compound; symmetry; theory; remark; result
potassium copper neptunium oxide K4CuNp3O12; I4/mmm; r2SCAN meta-GGA; -; ab-plane effective electron mass 3.0 mₑ
YbYAgS3; C2/m; r2SCAN meta-GGA; -; mean atomic volume 21.6 Å³/atom
Sc3P2Se; P63/mmc; r2SCAN meta-GGA; -; "C11 180 GPa; C12 53.8 GPa; C13 58.2 GPa; C33 180 GPa; C44 77.2 GPa"
amorphous Hf58La28Si8Ba6 oxide; -; r2SCAN+rVV10; a learned potential made the glass; "ε∞ 4.03; zero-frequency dielectric constant 19.7"